DFT results

Ca2IrPt3Ge4 (P-4m2) was studied in r2SCAN, where its number of electrons in occupied 5d states per Ir atom equals 8.2, its occupied Ir 5d band centre relative to EF equals -3.21 eV, its number of electrons in occupied 5d states per Pt atom equals 9.0, its occupied Pt 5d band centre relative to EF equals -4.15 eV, its number of electrons in occupied 4s states per Ge atom equals 1.5 and its occupied Ge 4s band centre relative to EF equals -9.35 eV.

orthorhombic CsCaCuF6 (Imma, no. 74) was studied in r2SCAN, where its formation energy from the elements equals -2.9 eV per atom.

monoclinic YAg3In2 (C2/m, no. 12) was studied in r2SCAN, where its average volume per atom equals 21 Å3/atom.

Within r²SCAN+D3(BJ), W3ReSe4Te4 (Imm2) is found to have a density of electronic states g(E) within roughly 0.4 eV on either side of the Fermi level of 0.197 states/eV per atom, a Hill-averaged shear modulus GH of 30.38 GPa, an E_VRH of 73.83 GPa and a ν_VRH of 0.215.

monoclinic Ca3Pd2Sn3 (C2/m, no. 12) was studied in r2SCAN, where its resistivity × MFP, worst axis equals 24.0 ×10⁻¹⁶ Ω m².

triclinic BaSb2F12 (P-1, no. 2) was studied in r²SCAN+rVV10, where its average frequency weighted by the Ba partial VDOS equals 94 1/cm, its average frequency weighted by the Sb partial VDOS equals 245 1/cm and its average frequency weighted by the F partial VDOS equals 323 1/cm.

Within r2SCAN, BaMgRhZn2 (P4/mmm) is found to have a plasma frequency of 4.24 eV, an RMS Fermi velocity of 5.32 ×10⁵ m/s, a ρ0 × λ of 16.7 ×10⁻¹⁶ Ω m², a plasma frequency along the direction where it is lowest of 4.21 eV, a largest principal value of ωp of 4.31 eV and a product of resistivity and electron mean free path along the most favourable axis of 15.6 ×10⁻¹⁶ Ω m².

Within r²SCAN+rVV10, monoclinic Cs2BaIn2I6 (C2/m, no. 12) is found to have a modulus of the barium nuclear quadrupole coupling e²Qq/h of 15.7 MHz, a highest Ba NQR frequency of 8.68 MHz, an indium electric field gradient (Vzz) of 4.62 ×10²¹ V/m², an EFG asymmetry (In) of 0.78, a modulus of the indium nuclear quadrupole coupling e²Qq/h of 86.3 MHz and a highest In NQR frequency of 13.7 MHz.

hexagonal Ta2WVP4 (P-6m2, no. 187) was studied in PBEsol+DMFT, where its largest paramagnetic-state d-shell local moment at long times equals 0.104 μB, its largest unscreened (instantaneous) d-shell local moment equals 1.849 μB and its QP mass enhancement equals 1.075.

Within r2SCAN, monoclinic Na2BeO2 (P2_1/c, no. 14) is found to have a net spin moment of 0.0 μB per atom.

MnFe2Ga (Fm-3m) was studied in PBEsol (remark: not the ground state), where its minimum optical phonon frequency ω_min at the Γ point (imaginary modes negative) equals 232.9 1/cm.

Within r2SCAN, orthorhombic Ag2CdSiSe2S2 (Fmm2, no. 42) is found to have an energy above hull (E_hull) of 38 meV/atom, a cohesive energy (E_coh) of 3.30 eV per atom and a crystallographic density Dx of 5.01 g/cm3.

monoclinic Zn3SbBr3 (Pm, no. 6) was studied in r²SCAN+rVV10, where its electron effective mass equals 0.27 m0.

Mg2Ag6Zn (P42/mnm) was studied in r2SCAN, where its modulus of the zinc nuclear quadrupole coupling e²Qq/h equals 4.60 MHz and its highest Zn NQR frequency equals 1.38 MHz.

orthorhombic CuIn2 (Fddd, no. 70) was studied in r2SCAN, where its formation energy from the elements equals 0.0 eV per atom.

Pt(111) deposited on HfGeO4(112) was studied in r²SCAN+rVV10 (remark: this method failed a lab check: a work of adhesion's change between two substrates), where its interfacial cleavage energy equals 1.50 J/m2, its Wad (capped at 2γ_metal) equals 1.50 J/m2 and its wetting angle θ equals 107 degrees.